DFT results

| Formula | Space group | Functional | Magnetic moment [μB/atom] |
|---|---|---|---|
| CrVS4 | C2 | r²SCAN+rVV10 | 0.50 |